Compound & Symmetry & Functional & Result \\
\hline
Ga$_{4}$SbAs$_{3}$ & P6$_{3}$mc & PET-OMat-S+D3(BJ) (machine-learned potential) & unit cell volume 389.6 Å³; number of formula units Z 2 \\
GeSi7 & P-43m & GFN1-xTB (tight binding) & unit cell volume 178.3 Å³; number of formula units Z 1 \\
PbAgLi$_{2}$ & F-43m & SCAN & unit cell volume 292.5 Å³; number of atoms in the cell 16 \\
LiAuGa & Fmmm & r2SCAN & unit cell volume 415.0 Å³; number of atoms in the cell 24 \\
antiperovskite K$_{3}$OBr & - & vdW-DF-cx & unit cell volume (Z = 1) 139.6 Å³ \\
ScYCe$_{2}$O$_{6}$ & P3m1 & MACE-MPA-0 (machine-learned potential) & unit cell volume 140.5 Å³; number of formula units Z 1; volume per atom 14.05 Å³ \\
Mn2NiAl3 & P4/mmm & r2SCAN & unit cell volume 77.37 Å³; number of atoms in the cell 6 \\
IrCo6 & R-3m & PBEsol & unit cell volume (hexagonal axes, 21 atoms) 235.0 Å³; volume per atom 11.19 Å³ \\